First-principles data

We ran r2SCAN+U on WMnBa₄LiTeO₁₂ (#164) and found that its magnetic moment is 0.00 μB per formula unit.
We ran DFT-r2SCAN on Ga₂Fe₂La₂C (#12) and found that its magnetic moment is 0.00 μB per formula unit.
When Nb₆CsTe₈ (#147) is calculated with r2SCAN+rVV10, the magnetic moment is 0.00 μB per formula unit.
When SnGe₂Si (#122) is calculated with DFT-HSE06, the magnetic moment is 0.00 μB per formula unit.
When Bi₃TiNd (#57) is calculated with r2SCAN+rVV10 (remark: 4f moments left out), the magnetic moment is 0.00 μB per formula unit.
We ran DFT-r2SCAN on NiCo₃Pt (#160) (remark: another spin order may be lower) and found that its magnetic moment is 6.53 μB per formula unit.
We ran r2SCAN+rVV10 on In₂ZnBr₄ (#4) and found that its magnetic moment is 0.00 μB per formula unit.
When AgRbS (#63) is calculated with r2SCAN+rVV10, the magnetic moment is 0.00 μB per formula unit.
We ran r2SCAN+rVV10 on TiCuRbTe₂Se (#11) and found that its magnetic moment is 0.08 μB per formula unit.
When ZnCaSe₂ (#115) is calculated with r2SCAN+rVV10, the magnetic moment is 0.00 μB per formula unit.
When VFeB6 (Pmn21) is calculated with DFT-r2SCAN, the magnetic moment is 0.00 μB per formula unit.
When NdTh (R-3m) is calculated with r2SCAN+rVV10 (remark: 4f moments left out), the magnetic moment is 0.00 μB per formula unit.
When Sn₁₆Cd₁₅FeAs₂₄P₈ (#1) is calculated with r2SCAN+rVV10, the magnetic moment is 0.00 μB per formula unit.
We ran DFT-r2SCAN on VRhInO₆ (#2) (remark: the magnetic order is undecided) and found that its magnetic moment is 0.61 μB per formula unit.
We ran r2SCAN+rVV10 on SnIn₄Ca₃ (#140) and found that its magnetic moment is 0.00 μB per formula unit.
When Ba₃O₄ (#63) is calculated with DFT-r2SCAN, the magnetic moment is 0.00 μB per formula unit.